| formula | symmetry | method | isochoric heat capacity (50 K) [J/(mol K)] | isochoric heat capacity (100 K) [J/(mol K)] | isochoric heat capacity (200 K) [J/(mol K)] | isochoric heat capacity (298 K) [J/(mol K)] | isochoric heat capacity (600 K) [J/(mol K)] | isochoric heat capacity (1000 K) [J/(mol K)] |
|---|---|---|---|---|---|---|---|---|
| AlCdCuS$_3$ | Cm, No. 8 | DFT-r2SCAN | 39.0 | 76.2 | 117.6 | 133.2 | 145.2 | 148.2 |